LuZnPO (R-3m, rhombohedral) by strained cells' stresses (r²SCAN) → longitudinal modulus used as AMSET input 185 GPa
ZrNF (P2₁/c, monoclinic) by strained cells' stresses (r²SCAN) → longitudinal modulus used as AMSET input 249 GPa
BaV₂O₆ (Pbcn, orthorhombic) by strained cells' stresses (r²SCAN) → longitudinal modulus used as AMSET input 111 GPa
HfSnO₄ (P2/c, monoclinic), temperature: 600, bands: hse06, carriers: electrons, doping: 19 by strained cells' stresses (r²SCAN) → longitudinal modulus used as AMSET input 316 GPa